At the DFT (r2SCAN) level, Ba3Sn (P63/m) (remark: metallic, and in good metals electrons carry most of the heat) shows a Pugh's ratio B/G of 1.65, a longitudinal sound velocity of 2.06 km/s, a speed of sound (transverse waves) of 1.19 km/s, a mean acoustic wave velocity of 1.32 km/s, a T_Debye of 110 K and a theoretical minimum κL of 0.19 W/mK. According to r²SCAN+U+rVV10, Tl2MoBr6 (I4/m) has a Pugh's ratio B/G of 3.08, a longitudinal sound velocity of 2.29 km/s, a speed of sound (transverse waves) of 1.09 km/s, a mean acoustic wave velocity of 1.23 km/s, a T_Debye of 117 K and a theoretical minimum κL of 0.26 W/mK.